First-principles data

compound & space group & case & theory & remark & result \\
\hline
In2AsP & I-42d & interstitial P, in the growth that favours it most & r²SCAN+rVV10 with HSE06 band edges & - & charge-state +1 formation energy (E$_F$ at the VB maximum) 2.09 eV; charge-state 0 formation energy (E$_F$ at the VB maximum) 2.78 eV; charge-state -1 formation energy (E$_F$ at the VB maximum) 3.78 eV \\
Ag3BO3 & R-3c & interstitial O, in equilibrium with the phases into which the crystal would decompose & r²SCAN with HSE06 band edges & further charges may be stable & charge-state 0 formation energy (E$_F$ at the VB maximum) 1.58 eV; charge-state -1 formation energy (E$_F$ at the VB maximum) 2.40 eV; charge-state -2 formation energy (E$_F$ at the VB maximum) 3.68 eV \\